Computed values

Q: What does the study of doping limits (r2SCAN, against HSE06's band edges) give for AgNa₃S₂Se₆Y₄ (P3m1)?
A: The n-type doping limit below the conduction-band bottom is 1.13 eV, the p-type doping limit above the valence-band top is 0.71 eV and the lower doping limit is 0.71 eV.

Q: What does the study of doping limits (r2SCAN, against HSE06's band edges) give for Ca4HfN4 (P-1)?
A: The n-type doping limit below the conduction-band bottom is -0.55 eV, the p-type doping limit above the valence-band top is 0.69 eV and the lower doping limit is -0.55 eV.

Task: estimate the the study of doping limits (r2SCAN+rVV10, against HSE06's band edges) result for CEr₂I₂ (P3̄m1).
Answer: n-type doping limit below the conduction-band bottom -0.70 eV and p-type doping limit above the valence-band top 0.68 eV